DFT results

Calculations on the (11-20) surface plane of Au2Cu3InSn6 in R-3, no. 148 (11.2-Å-thick slab) with HSE12s yield a density of states within about 0.2 eV of the Fermi level of 0.285 states/eV per atom. Calculations on Y2CrSbO7 in Imma, no. 74 with r2SCAN+U yield a vibrational free energy (50 K) of 69 meV/atom, a vibrational free energy (100 K) of 68 meV/atom, a vibrational free energy (200 K) of 60 meV/atom, a vibrational free energy (298 K) of 45 meV/atom, a vibrational free energy (600 K) of -37 meV/atom and a vibrational free energy (1000 K) of -200 meV/atom. With r2SCAN+U shifted to the HSE06 gap, we obtain for Co3Mn3V2O16 in P1, no. 1 a refractive index at long wavelengths of 2.71, an electronic permittivity of 7.34, a refractive index at 589 nm of 3.02, a birefringence at long wavelengths of 0.189, a birefringence at 589 nm of 0.235 and an onset of direct absorption at 1 per μm of 2.49 eV. With DFT-r2SCAN, we obtain for YAgZn17 in R3m, no. 160 a colour CIELAB (L*) of 86, a colour CIELAB (a*) of 0.00, a colour CIELAB (b*) of -3 and a colour CIELAB (C*) of 3. With DFT-r2SCAN, we obtain for CsGdZnO3 in Cmcm, no. 63 an electrons per atom (filled shells, Zn 3d) of 9.9, a band centre from the valence band top (filled shells, Zn 3d) of -5.15 eV, an electrons per atom (filled shells, O 2p) of 5.1 and a band centre from the valence band top (filled shells, O 2p) of -1.64 eV. Calculations on Ba2AuScO6 in R-3m, no. 166 with r2SCAN shifted to the HSE06 gap yield a refractive index at long wavelengths of 2.24, an electronic permittivity of 5.02, a refractive index at 589 nm of 2.34, a birefringence at long wavelengths of 0.071, a birefringence at 589 nm of 0.089 and a Abbe number of 16. With DFT-r2SCAN, we obtain for Mg2PtCu in P4/mmm, no. 123 a volume of 15.3 Å³ per atom. Calculations on LaIrAuSn2 in P4/nmm, no. 129 with DFT-r2SCAN yield a mean Bader charge (La) of 1.63 e, a mean Bader charge (Ir) of -1.54 e, a mean Bader charge (Au) of -0.87 e and a mean Bader charge (Sn) of 0.39 e.